{"compound": "anatase TiO2", "space_group": "I41/amd", "system": "N on O's site next to Y on Ti's site", "method": "HSE06 hybrid DFT", "remark": "N_O–Y_Ti(+6) may not be converged; the host may rearrange around N_O–Y_Ti(+6)", "M_tot (q = +6) [Bohr magnetons]": 0}
{"compound": "tetragonal Y3Ta2N5O2", "space_group": "I4/mmm", "method": "r2SCAN meta-GGA", "calculated density [g cm⁻³]": 7.605, "nearest-neighbor distance averaged over all atoms [Å]": 2.117, "a-axis length [Å]": 4.020, "c-axis lattice parameter [Å]": 19.74, "average distance from the Y site to its first coordination shell [Å]": 2.679}
{"compound": "T-lanthanum copper oxide", "space_group": "I4/mmm", "method": "r2SCAN meta-GGA", "⟨q_Bader⟩(La) [e]": 2.11, "⟨q_Bader⟩(Cu) [e]": 1.14, "⟨q_Bader⟩(O) [e]": -1.34}
{"compound": "Rb2ZrF6", "space_group": "P-3m1", "method": "HSE06 hybrid DFT", "calculated bandgap [eV]": 9.2}
{"compound": "hexagonal caesium manganese bromide", "space_group": "P6_3/mmc", "method": "r²SCAN+rVV10", "cohesive energy E_coh [eV/atom]": 3.36}
{"compound": "orthorhombic CuTe (001)/orthorhombic Ge2ON2 (110)", "method": "r²SCAN+rVV10", "remark": "this method failed a lab check: work of separation", "work per unit area to separate the interface into two free surfaces [J/m^2]": 0.373}
{"compound": "monoclinic hafnium titanate", "space_group": "P2/c", "system": "substitutional N on the O site, site 4g at 0.25 0.44 0.99", "method": "r²SCAN with HSE06 band edges", "remark": "further charges may be stable", "PL FWHM (300 K, electron capture, initial charge 0) [eV]": 0.68}
{"compound": "tetragonal lithium hexafluorogermanate", "space_group": "P4_2/mnm", "system": "substitutional S on the F site, site 8j at 0.31 0.31 0.35", "method": "r²SCAN with HSE06 band edges", "remark": "further charges may be stable", "transition level ε(+2/+3) measured from the VBM [eV]": 2.12, "transition level ε(+2/+3) measured down from the CBM [eV]": 6.70, "transition level ε(+1/+2) measured from the VBM [eV]": 3.11, "transition level ε(+1/+2) measured down from the CBM [eV]": 5.70, "transition level ε(0/+1) measured from the VBM [eV]": 3.37, "transition level ε(0/+1) measured down from the CBM [eV]": 5.44}
{"compound": "tetragonal Y2MgAg5", "space_group": "I4/mmm", "method": "r2SCAN meta-GGA", "rigidity modulus [GPa]": 25.6, "elastic modulus (E) [GPa]": 69.0, "negative ratio of transverse to axial strain": 0.35, "calculated density [g cm⁻³]": 7.40, "hydrostatic bulk modulus [GPa]": 75.5, "universal anisotropy factor AU": 1.7}
{"compound": "orthorhombic Sr2BN2F", "space_group": "Pnma", "system": "substitutional O on the N site, site 4c at 0.32 0.25 0.73, in the growth that favours it most", "method": "r²SCAN with HSE06 band edges", "remark": "further charges may be stable", "defect formation energy at mid-gap [eV]": 0.22}
{"compound": "monoclinic Mg3TeSe2", "space_group": "Cc", "method": "HSE06 hybrid DFT", "calculated bandgap [eV]": 3.2}
{"compound": "trigonal BaSrSeSO8", "space_group": "P3m1", "system": "+0.5% biaxial strain in the (10-10) plane", "method": "DFT (PBEsol)", "ΔE vs. the undeformed cell [meV atom⁻¹]": -0.260, "mean in-plane stress σ∥ (positive = tensile) [GPa]": 0.408}